Simulation summary

At the r2SCAN level, a (100)-oriented surface of holmium manganese silicide HoMnSi [Pnma, #62] (outermost layer Ho, subsurface Mn) shows a surface energy of 1.67 J/m2. At the r2SCAN level, a (100)-oriented beta-NaFeO2-type cadmium germanium nitride surface shows a surface energy of 1.48 J/m2. According to r2SCAN, a (0001)-oriented surface of lithium lanthanum iron oxide LiLa2FeO6 [R-3, #148] (another cut) (remark: may be polar) has a surface energy of 1.21 J/m2. According to r2SCAN, a (211)-oriented A15 Mo3Ir surface has a surface energy of 2.96 J/m2. According to r²SCAN+rVV10, the (001) surface of ZrTiSe4 [P2/m] (ending in 2 Se over ZrTi) has a surface energy of 0.17 J/m2. At the r²SCAN+rVV10 level, a (01-12)-oriented surface of Cu2Zn intermetallic [P-3m1, #164] shows a surface energy of 1.68 J/m2. According to MACE-MPA-0 (machine-learned potential), the (100) surface of SrCuCo2F8 [Cmmm] (10.2 Å film) has a surface energy of 0.36 J/m2. According to LDA, a (10-11)-oriented D019 WIr3 surface (6.4 Å film) (remark: doubtful: it includes the strain energy of another functional's geometry) has a surface energy of 4.20 J/m2. At the r2SCAN level, a (01-12)-oriented surface of manganese indium chromium selenide Mn2InCr3Se8 [R-3m, #166] (remark: may be polar) shows a surface energy of 0.62 J/m2. According to r2SCAN, the (010) surface of ScBO3 [C2/c] has a surface energy of 0.85 J/m2. At the r2SCAN level, a (112)-oriented surface of Ti2NbAl5 intermetallic [I4/mmm, #139] shows a surface energy of 1.80 J/m2. According to MACE-MPA-0 (machine-learned potential), a (100)-oriented CrB-type YGe surface (4.2 Å film) has a surface energy of 1.35 J/m2. According to r²SCAN+rVV10, a (100)-oriented surface of yttrium scandium nitride YSc2N3 [P4/nmm, #129] (9.8 Å film) (remark: doubtful: it includes the strain energy of another functional's geometry) has a surface energy of 2.69 J/m2. At the r2SCAN level, a (100)-oriented surface of palladium boride Pd5B2 [C2/c, #15] shows a surface energy of 1.58 J/m2. According to r²SCAN+rVV10, a (001)-oriented C2H7GdO8S surface [P-1, #2] (outermost layer H, subsurface H) has a surface energy of 0.26 J/m2. According to r²SCAN+rVV10, a (110)-oriented surface of beryllium cadmium zinc arsenide BeCd2ZnAs8 [P1, #1] has a surface energy of 0.66 J/m2. At the r2SCAN level, a (110)-oriented surface of ScZr2 intermetallic [Cmcm, #63] (outermost layer ScZr, subsurface 2 Zr) shows a surface energy of 1.52 J/m2. At the r2SCAN level, a (20-3)-oriented surface of zinc aluminum oxide ZnAl10O16 [Cm, #8] (remark: may be polar) shows a surface energy of 1.83 J/m2. At the r2SCAN level, a (10-10)-oriented surface of zinc tantalum oxide Zn4Ta2O9 [P-3c1, #165] shows a surface energy of 0.95 J/m2. At the r2SCAN level, a (101)-oriented LiBa3Zr5Ta3O21 surface [Cmc21, #36] shows a surface energy of 1.14 J/m2. At the r²SCAN+rVV10 level, a (10-17)-oriented surface of sodium indium selenide NaInSe2 [R-3m, #166] shows a surface energy of 0.47 J/m2. At the SevenNet-l3i5 (machine-learned potential) level, a (100)-oriented surface of scandium manganese silicide ScMnSi [P4/nmm, #129] (3.7 Å film) shows a surface energy of 1.93 J/m2. At the r2SCAN level, a (100)-oriented rubidium metaphosphate surface [P1, #1] shows a surface energy of 0.30 J/m2. At the r2SCAN level, a (110)-oriented surface of zinc hafnium oxide Zn3Hf2O7 [Cmc21, #36] shows a surface energy of 1.35 J/m2. According to r2SCAN, the (11-20) surface of Sc(OH)3 [R-3] has a surface energy of 0.85 J/m2. According to r2SCAN, the (11-21) surface of LiHoGe [P-62m] has a surface energy of 1.20 J/m2. At the r2SCAN level, a (211)-oriented surface of TiW3 intermetallic [Fm-3m, #225] shows a surface energy of 3.37 J/m2. According to r2SCAN, a (211)-oriented surface of calcium magnesium zinc nitride CaMg40Zn7N32 [Imm2, #44] has a surface energy of 1.45 J/m2. According to LDA, the (10-10) surface of alpha-NiS [P63/mmc] (11.8 Å film) has a surface energy of 0.93 J/m2. According to r²SCAN+rVV10, a (100)-oriented surface of silver indium aluminum telluride AgInAl4Te8 [C2, #5] (outermost layer Te (out of AlTe2), subsurface AlTe (out of AlTe2) and Te) has a surface energy of 0.48 J/m2. According to r2SCAN, a (110)-oriented surface of Fe5Co3 intermetallic [Im-3m, #229] has a surface energy of 2.71 J/m2. At the r2SCAN level, a (011)-oriented SrLaZnRuO6 surface [Pc, #7] (remark: may be polar) shows a surface energy of 1.22 J/m2.